Formula	Space group	Theory	Result
LiCd2AlTe4	I-42m, No. 121	MACE-MPA-0+D3(BJ) (machine-learned potential)	cell volume V (16 atoms) 510.5 Å³
Ca2Tb3Si3	P63/mcm	r²SCAN	volume of the unit cell (Z = 2) 408.6 Å³; volume per atom 25.54 Å³
Sb4Te3Se3	Cm, No. 8	LDA	volume of the unit cell 565.3 Å³; number of formula units Z 2
Ti7Nb3	C2/m, No. 12	PET-OMat-S (machine-learned potential)	unit cell volume (20 atoms) 348.8 Å³
Sc3CSF	P21/m	r²SCAN	cell volume V (Z = 2) 185.9 Å³
Pb2Sn2SeTe3	R3m, No. 160	MACE-MPA-0 (machine-learned potential)	unit cell volume (hexagonal axes) 788.8 Å³; number of formula units Z 3
LuAgO	P4/nmm	HISS	volume of the unit cell 107.1 Å³; number of atoms in the cell 6
spinel CdAl2S4	-	PBEsol	unit-cell volume (56 atoms) 1078 Å³